Calculated properties

- MnP-type NiSi (space group Pnma): DFT-LDA volume of the conventional unit cell (Z = 4) 92.52 Å³
- TiPdBa2O6 (space group Fm-3m): r2SCAN meta-GGA cell volume V 512.8 Å³, number of formula units Z 4
- SnHf2C MAX phase (space group P63/mmc): HSEsol cell volume V 135.4 Å³, number of atoms in the cell 8
- NiNbP (space group Pnma): DFT (PBE) volume of the conventional unit cell (Z = 4) 157.3 Å³, volume per atom 13.11 Å³
- Sn2Hf2C (space group P-3m1): r2SCAN meta-GGA cell volume V 103.1 Å³, number of formula units Z 1
- Ce2LiBr8 (space group C2/m): r2SCAN+rVV10 unit cell volume (22 atoms) 641.3 Å³, volume per atom 29.15 Å³
- arsenopyrite-type RuSbS: MACE-MPA-0 (machine-learned potential) cell volume (Z = 4) 225.5 Å³, volume per atom 18.79 Å³
- TbOF (space group R-3m): r2SCAN meta-GGA unit-cell volume (hexagonal axes, 18 atoms) 239.0 Å³
- AlZn2Rh (space group I-4m2): DFT (PBEsol) conventional cell volume (8 atoms) 108.0 Å³
- GaMo3C2 (space group P63/mmc): DFT (PBEsol) unit cell volume (Z = 2) 145.8 Å³, volume per atom 12.15 Å³
- Cu14MoV (space group Imm2): PET-OMat-S (machine-learned potential) unit-cell volume (Z = 2) 396.1 Å³, volume per atom 12.38 Å³
- In3ScO6 (space group R3): DFT (PBEsol) cell volume (hexagonal axes) 371.7 Å³, number of atoms in the cell 30